Computed values

formula & symmetry & system & method & remark & result \\
\hline
crystalline AgTa/a-Al2O3 interface, with 4.5 O/nm² at the interface & - & - & r2SCAN & a learned potential made the glass & work function of the parted electrode 4.586 eV; unrelaxed work of separation 2.268 J/m² \\
Hf2Ti3Cu2 & R3m & - & r2SCAN & - & net magnetic moment 0.00 μB/atom \\
tetragonal AgMg2InSe4(001) surface & I-42m & outermost layer a half-occupied layer of Mg, subsurface 2 Se, from the bulk band edges & r2SCAN+rVV10 & - & surface electron affinity 5.27 eV \\
tetragonal Rb3Ca2F7 & I4/mmm & - & r2SCAN + spin-orbit coupling & - & valence spin splitting 0.00 meV; valence spin splitting coefficient α 0.00 eV Å; conduction spin splitting 0.00 meV; conduction spin splitting coefficient α 0.00 eV Å \\